DFT results

When Ag2SeO3 (P21/c) is calculated with r2SCAN, the electron density of states mass is 0.96 m_e, the effective density of conduction states at 300 K is 2.4e+19 per cm³, the distance to the next conduction band is 0.58 eV, the hole mass is 3.9 m_e, the hole density of states mass is 9.0 m_e and the effective density of valence states at 300 K is 6.7e+20 per cm³.

When V3TeCl7 (P3m1) is calculated with r2SCAN+U+rVV10, the electron density of states mass is 19 m_e, the effective density of conduction states at 300 K is 2.1e+21 per cm³, the distance to the next conduction band of its spin is 0.00 eV, the hole mass is 49 m_e, the hole density of states mass is 22 m_e and the effective density of valence states at 300 K is 2.6e+21 per cm³.

We ran r2SCAN on Cs2MnH6 (cesium manganese hydride) (P63mc) and found that its electron density of states mass is 11 m_e, its effective density of conduction states at 300 K is 9.4e+20 per cm³, its distance to the next conduction band of its spin is 0.00 eV, its distance to the conduction bottom of the other spin is 0.20 eV, its hole mass is 8.1 m_e and its hole density of states mass is 12 m_e.

We ran r2SCAN+rVV10 on Rb$_{3}$PbGe$_{2}$Cl$_{9}$ (P$\bar{3}$m1) and found that its electron density of states mass is 0.71 m_e, its effective density of conduction states at 300 K is 1.5e+19 per cm³, its distance to the next conduction band is 0.00 eV, its hole mass is 0.13 m_e, its hole density of states mass is 0.12 m_e and its effective density of valence states at 300 K is 1e+18 per cm³.

When SbOCl (C2/m) is calculated with r2SCAN+rVV10, the electron density of states mass is 2.5 m_e, the effective density of conduction states at 300 K is 9.8e+19 per cm³, the distance to the next conduction band is 0.49 eV, the hole mass is 1.2 m_e, the hole density of states mass is 2.3 m_e and the effective density of valence states at 300 K is 8.5e+19 per cm³.

We ran r2SCAN on fingerite (Cu$_{11}$V$_{6}$O$_{26}$) and found that its electron density of states mass is 15 m_e, its effective density of conduction states at 300 K is 1.4e+21 per cm³, its distance to the next conduction band of its spin is 0.00 eV, its hole mass is 22 m_e, its hole density of states mass is 13 m_e and its effective density of valence states at 300 K is 1.2e+21 per cm³.

When C5H3ClCuN2O2 (Pc) is calculated with r2SCAN+rVV10, the electron density of states mass is 18 m_e, the effective density of conduction states at 300 K is 2e+21 per cm³, the distance to the next conduction band of its spin is 0.01 eV, the hole mass is 30 m_e, the hole mass within layers is 21 m_e and the hole density of states mass is 14 m_e.

When lithium calcium copper nitride (LiCa$_{2}$CuN$_{2}$) (P4$_{2}$/mnm) is calculated with r2SCAN, the electron density of states mass is 2.5 m_e, the effective density of conduction states at 300 K is 9.9e+19 per cm³, the distance to the next conduction band is 0.00 eV, the hole mass is 3.4 m_e, the hole density of states mass is 9.0 m_e and the effective density of valence states at 300 K is 6.8e+20 per cm³.

We ran r2SCAN+rVV10 on KPuCl5 (C2/c) and found that its electron density of states mass is 12 m_e, its effective density of conduction states at 300 K is 1.1e+21 per cm³, its distance to the next conduction band of its spin is 0.00 eV, its distance to the conduction bottom of the other spin is 1.03 eV, its hole mass is 4.6 m_e and its hole density of states mass is 2.5 m_e.

When SrCuSbS$_{3}$ (Pbam) is calculated with r2SCAN, the electron density of states mass is 1.0 m_e, the effective density of conduction states at 300 K is 2.5e+19 per cm³, the distance to the next conduction band is 0.05 eV, the hole mass is 1.9 m_e, the hole density of states mass is 2.1 m_e and the effective density of valence states at 300 K is 7.8e+19 per cm³.

When potassium samarium indium bromide (KSmIn$_{2}$Br$_{6}$) (R3) is calculated with r2SCAN+rVV10, the electron density of states mass is 5.2 m_e, the effective density of conduction states at 300 K is 3e+20 per cm³, the distance to the next conduction band is 0.08 eV, the hole mass is 4.0 m_e, the hole density of states mass is 6.7 m_e and the effective density of valence states at 300 K is 4.4e+20 per cm³.

We ran r2SCAN on Ca$_{3}$SiO$_{4}$Cl$_{2}$ (P2$_{1}$/c) and found that its electron density of states mass is 0.61 m_e, its effective density of conduction states at 300 K is 1.2e+19 per cm³, its distance to the next conduction band is 0.12 eV, its hole mass is 3.0 m_e, its hole density of states mass is 5.0 m_e and its effective density of valence states at 300 K is 2.8e+20 per cm³.

We ran r2SCAN on iridium germanide (Ir$_{4}$Ge$_{5}$) (P$\bar{4}$c2) and found that its electron density of states mass is 0.67 m_e, its effective density of conduction states at 300 K is 1.4e+19 per cm³, its distance to the next conduction band is 0.08 eV, its hole mass is 0.31 m_e, its hole density of states mass is 1.2 m_e and its effective density of valence states at 300 K is 3.3e+19 per cm³.

We ran r2SCAN+rVV10 on BaAcPSe (R3m) and found that its electron density of states mass is 0.97 m_e, its effective density of conduction states at 300 K is 2.4e+19 per cm³, its distance to the next conduction band is 2.62 eV, its hole mass is 0.96 m_e, its hole density of states mass is 2.7 m_e and its effective density of valence states at 300 K is 1.1e+20 per cm³.

When cesium dysprosium copper sulfide (CsDy$_{2}$CuS$_{4}$) (Cmcm) is calculated with r2SCAN, the electron density of states mass is 0.82 m_e, the effective density of conduction states at 300 K is 1.9e+19 per cm³, the distance to the next conduction band is 0.03 eV, the hole mass is 2.1 m_e, the hole density of states mass is 3.8 m_e and the effective density of valence states at 300 K is 1.8e+20 per cm³.

When CaNpO$_{2}$(SeO$_{3}$)$_{2}$ (P$\bar{1}$) is calculated with r2SCAN, the electron density of states mass is 17 m_e, the effective density of conduction states at 300 K is 1.7e+21 per cm³, the distance to the next conduction band of its spin is 0.07 eV, the hole density of states mass is 32 m_e, the effective density of valence states at 300 K is 4.5e+21 per cm³ and the distance to the next valence band of its spin is 0.41 eV.